DFT results

Compound, Symmetry, Method, Result
Sr2ScTaO6, C2/m, DFT-r2SCAN, cell volume (Z = 2) 262.0 Å³; volume per atom 13.10 Å³
Pt2Ge3, Pnma, r2SCAN+rVV10, cell volume (20 atoms) 348.4 Å³; volume per atom 17.42 Å³
La2MgNiO6, R-3, DFT-r2SCAN, cell volume (hexagonal axes) 342.0 Å³; number of atoms in the cell 30
Sc2GeSe4, Fd-3m, DFT-PBEsol, cell volume (56 atoms) 1402 Å³